NaGeVSe$_{3}$ (No. 11) / r2SCAN with spin–orbit coupling / spin-only magnetisation 0.17 T
Ca$_{2}$RhIrGa (No. 44) / r2SCAN meta-GGA / shear modulus of elasticity 39.2 GPa / modulus of elasticity in tension 103 GPa / Poisson's ratio σ 0.32 / density 7.27 g cm⁻³ / bulk modulus −V(∂P/∂V) 89.5 GPa / universal anisotropy index A^U 0.71
HfPt$_{3}$Zn$_{2}$ (No. 164) / r2SCAN meta-GGA / electric field gradient asymmetry η at the hafnium nucleus 0.00
Ba$_{2}$SrWO$_{6}$ (No. 148), Sr 3d core level, reference: strontium, in space group 225 / r2SCAN meta-GGA / core-level binding energy referenced to the VBM 130.31 eV / core-electron binding energy shift (ΔCEBE) -3.89 eV / initial-state component of the XPS chemical shift -5.57 eV / screening contribution to the core-level shift 1.67 eV
Fe$_{2}$Al$_{9}$ (No. 14), double counting: fixed, bands: pbesol, kelvin: 600 / PBEsol+DMFT at 600 K with a fixed double counting / relative DMFT spectral weight of the magnetic ions at the poorer gap edge (taken as 0 for no gap or a gap set by a wide band) 0.00 %
Ca2Ir4InSn3 (P-4m2) / r2SCAN meta-GGA / Ca 3d PDOS at E$_{F}$ (states/eV/Ca atom) 0.26 / Ir 5d PDOS at E$_{F}$ (states/eV/Ir atom) 0.41 / In 5s PDOS at E$_{F}$ (states/eV/In atom) 0.070 / In 5p PDOS at E$_{F}$ (states/eV/In atom) 0.36 / Sn 5s PDOS at E$_{F}$ (states/eV/Sn atom) 0.062 / Sn 5p PDOS at E$_{F}$ (states/eV/Sn atom) 0.30
Sr$_{4}$Se$_{3}$S (No. 123) / r2SCAN and r2SCAN+rVV10 / static dielectric constant κ 10.4
As$_{0.15}$Te$_{0.34}$Se$_{0.51}$ glass / r2SCAN+rVV10 (remark: a learned potential made the glass) / density 4.89 g cm⁻³